First-principles data

* B5PAs2Sb2 (Imm2, No. 44): PBEsol lowest ω_opt(Γ) (< 0 if imaginary) 106.3 cm-1
* In2Al2P3Sb (Amm2): PET-OMat-S (machine-learned potential) lowest ω_opt(Γ) (< 0 if imaginary) 46.90 cm-1, isotropic average of the lattice thermal conductivity tensor at 300 K 15.58 W/mK, lattice thermal conductivity (κxx + κyy + κzz)/3 at 300 K with one isotope per element 15.67 W/mK
* RuMn4Ta (F-43m, No. 216): MACE-MPA-0 (machine-learned potential) lowest ω_opt(Γ) (< 0 if imaginary) -45.40 cm-1
* HfPt2Au (I4/mmm), +0.5% biaxial strain in the (001) plane: r2SCAN lowest ω_opt(Γ) (< 0 if imaginary) 108.7 cm-1
* Sr4PBiO (I4mm, No. 107): PBEsol lowest ω_opt(Γ) (< 0 if imaginary) 55.67 cm-1
* LaYS2 (P4/mmm): PBEsol lowest ω_opt(Γ) (< 0 if imaginary) 92.93 cm-1, ab-plane electron-phonon resistivity at 300 K 20.27 μΩ-cm, c-axis ρe-ph at 300 K 19.08 μΩ-cm, electron-phonon coupling strength λ 0.555, electron mean free path at 300 K 5.633 nm
* antiperovskite InTi3N, ε_biax = +2% in the (001) plane: r2SCAN (remark: doubtful) lowest ω_opt(Γ) (< 0 if imaginary) 148.6 cm-1
* LiMgTeI (R3m): PET-OMat-S+D3(BJ) (machine-learned potential) lowest ω_opt(Γ) (< 0 if imaginary) 19.88 cm-1, isotropic average of the lattice thermal conductivity tensor at 300 K 2.303 W/mK, lattice thermal conductivity perpendicular to the c axis at 300 K 2.599 W/mK, κL,c(300 K) 1.712 W/mK, lattice thermal conductivity (κxx + κyy + κzz)/3 at 300 K with one isotope per element 2.318 W/mK
* PdIr (P-6m2, No. 187): HSE12 lowest ω_opt(Γ) (< 0 if imaginary) 81.89 cm-1
* BiBaAsO6 (P312, No. 149): PBEsol lowest ω_opt(Γ) (< 0 if imaginary) 89.58 cm-1, mean clamped-ion dielectric constant 4.221, polarization-averaged long-wavelength refractive index 2.054, birefringence Δn (ne − no) -0.328
* MoNi2 (Fd-3m), on the lattice of NbNi2: HSEsol (remark: doubtful) lowest ω_opt(Γ) (< 0 if imaginary) 79.57 cm-1
* CdSe (P42/mnm), +2.4% shear strain between [110] and [001]: bond-order (force field) lowest ω_opt(Γ) (< 0 if imaginary) 23.06 cm-1
* ordered Ge0.125Si0.875 (P-4m2, No. 115): PBEsol lowest ω_opt(Γ) (< 0 if imaginary) 101.3 cm-1
* LaZnPO (R-3m), -4.5% uniaxial strain along [11-20], other dimensions held: MACE-MPA-0 (machine-learned potential) lowest ω_opt(Γ) (< 0 if imaginary) 75.17 cm-1
* VNb2 (I4/mmm): HISS lowest ω_opt(Γ) (< 0 if imaginary) 137.1 cm-1
* SnCu2Y2 (Cmmm, No. 65): HSE06 lowest ω_opt(Γ) (< 0 if imaginary) 81.69 cm-1
* AlGa2BSb4 (I-42m, No. 121): r2SCAN lowest ω_opt(Γ) (< 0 if imaginary) 72.00 cm-1, isotropic average of the lattice thermal conductivity tensor at 300 K 34.95 W/mK, lattice thermal conductivity perpendicular to the c axis at 300 K 36.36 W/mK, κL,c(300 K) 32.13 W/mK, lattice thermal conductivity (κxx + κyy + κzz)/3 at 300 K with one isotope per element 35.74 W/mK
* BaGeS2 (Pm, No. 6): r2SCAN lowest ω_opt(Γ) (< 0 if imaginary) 86.35 cm-1, isotropic average of the lattice thermal conductivity tensor at 300 K 2.017 W/mK, lattice thermal conductivity (κxx + κyy + κzz)/3 at 300 K with one isotope per element 2.034 W/mK
* orthorhombic tridymite (SiO2) (C2221, No. 20): PBEsol lowest ω_opt(Γ) (< 0 if imaginary) 40.90 cm-1
* PdPt4La (F-43m, No. 216): HISS lowest ω_opt(Γ) (< 0 if imaginary) 56.05 cm-1
* TaCr7 (I4/mmm): r2SCAN lowest ω_opt(Γ) (< 0 if imaginary) 149.7 cm-1
* CsAuCl6 (R-3): PET-MAD-S 1.6 (machine-learned potential) lowest ω_opt(Γ) (< 0 if imaginary) 41.41 cm-1
* Ni4YSi (Cmmm, No. 65): r2SCAN lowest ω_opt(Γ) (< 0 if imaginary) 112.3 cm-1
* Ga3ZrHf2 (Cmmm, No. 65): MACE-MPA-0 (machine-learned potential) lowest ω_opt(Γ) (< 0 if imaginary) 83.78 cm-1
* Zr2Ti (P6/mmm, No. 191): r2SCAN lowest ω_opt(Γ) (< 0 if imaginary) 97.08 cm-1
* La4N2S3 (C2/c), -1.5% uniaxial strain along [010]: PBEsol lowest ω_opt(Γ) (< 0 if imaginary) 69.26 cm-1, mean clamped-ion dielectric constant 7.309, polarization-averaged long-wavelength refractive index 2.704
* ZnCu2GeS2Te2 (Fmm2, No. 42), at 4 GPa: PET-OMat-S (machine-learned potential) lowest ω_opt(Γ) (< 0 if imaginary) 47.17 cm-1
* Ta2O5 (Cmmm, No. 65), ε_biax = +2% in the (001) plane: PBEsol lowest ω_opt(Γ) (< 0 if imaginary) -89.66 cm-1
* SrPtZnAl2 (I4mm): PBEsol lowest ω_opt(Γ) (< 0 if imaginary) 91.68 cm-1, ab-plane electron-phonon resistivity at 300 K 16.14 μΩ-cm, c-axis ρe-ph at 300 K 28.92 μΩ-cm, electron-phonon coupling strength λ 0.549, electron mean free path at 300 K 6.655 nm
* CdBeSi2As4 (I-4, No. 82): r2SCAN lowest ω_opt(Γ) (< 0 if imaginary) 78.63 cm-1
* CdPbS2 (R3m), on the lattice of CdHgS2: MACE-MPA-0 (machine-learned potential) lowest ω_opt(Γ) (< 0 if imaginary) -41.11 cm-1
* wurtzite BP (P63mc, No. 186), ε_biax = +1.5% in the (11-20) plane: LDA lowest ω_opt(Γ) (< 0 if imaginary) 215.7 cm-1